Calculated properties

- Tl2GaF5 [Cmcm, orthorhombic]: r²SCAN occupation n_4p per Ga atom 0.6, centroid of the occupied Ga 4p PDOS (E_VBM = 0) -4.19 eV, occupation n_2p per F atom 5.6, centroid of the occupied F 2p PDOS (E_VBM = 0) -2.65 eV
- Cs2HgPu3O12 [P-1, triclinic]: r2SCAN+U occupation n_5p per Cs atom 5.9, centroid of the occupied Cs 5p PDOS (E_VBM = 0) -6.58 eV, occupation n_5d per Hg atom 9.7, centroid of the occupied Hg 5d PDOS (E_VBM = 0) -5.16 eV, occupation n_6d per Pu atom 1.6, centroid of the occupied Pu 6d PDOS (E_VBM = 0) -3.53 eV
- C22H18CuEr2N2O18 [P-1]: r2SCAN+rVV10 occupation n_3d per Cu atom 9.2, centroid of the occupied Cu 3d PDOS (E_VBM = 0) -2.12 eV, occupation n_2p per C atom 2.3, centroid of the occupied C 2p PDOS (E_VBM = 0) -5.51 eV, occupation n_2p per O atom 4.7, centroid of the occupied O 2p PDOS (E_VBM = 0) -3.85 eV
- La4PdCu3 [Pmm2, orthorhombic]: r²SCAN occupation n_3d per Cu atom 9.7, copper 3d band centre (filled states only, Fermi level at zero) -3.20 eV
- Rh2TaIn [I4/mmm, tetragonal]: r²SCAN occupation n_5p per In atom 2.3, indium 5p band centre (filled states only, Fermi level at zero) -4.05 eV
- Cs2AgRhBr6 [Fm-3m, cubic]: r2SCAN+rVV10 occupation n_4p per Br atom 5.5, centroid of the occupied Br 4p PDOS (E_VBM = 0) -1.95 eV
- NaTl3Ce2Se6 [C2/m, monoclinic]: r2SCAN+rVV10 occupation n_4p per Se atom 4.5, centroid of the occupied Se 4p PDOS (E_VBM = 0) -1.79 eV
- TiNi4Rh [F-43m]: r²SCAN occupation n_3d per Ti atom 2.8, titanium 3d band centre (filled states only, Fermi level at zero) -2.21 eV, occupation n_3d per Ni atom 8.8, nickel 3d band centre (filled states only, Fermi level at zero) -2.17 eV, occupation n_4d per Rh atom 8.4, rhodium 4d band centre (filled states only, Fermi level at zero) -2.56 eV
- C8H10Br2 [C2/c]: r2SCAN+rVV10 occupation n_2p per C atom 3.2, occupation n_1s per H atom 0.7, centroid of the occupied H 1s PDOS (E_VBM = 0) -5.01 eV, occupation n_4p per Br atom 5.1, centroid of the occupied Br 4p PDOS (E_VBM = 0) -2.21 eV
- NiPTe [Pmn2_1, orthorhombic]: r²SCAN occupation n_5p per Te atom 4.0, tellurium 5p band centre (filled states only, Fermi level at zero) -4.30 eV
- La6MgTe8 [Fm-3m, cubic]: r2SCAN+rVV10 occupation n_5d per La atom 2.1, occupation n_4f per La atom 0.2, lanthanum 4f band centre (filled states only, Fermi level at zero) -2.36 eV, occupation n_5s per Te atom 1.6, tellurium 5s band centre (filled states only, Fermi level at zero) -11.87 eV, occupation n_5p per Te atom 4.5
- C7H6CuN4 [Cmcm, orthorhombic]: r2SCAN+rVV10 occupation n_3d per Cu atom 9.3, centroid of the occupied Cu 3d PDOS (E_VBM = 0) -2.80 eV, occupation n_2p per C atom 2.8, centroid of the occupied C 2p PDOS (E_VBM = 0) -5.11 eV, occupation n_2p per N atom 3.4, centroid of the occupied N 2p PDOS (E_VBM = 0) -4.81 eV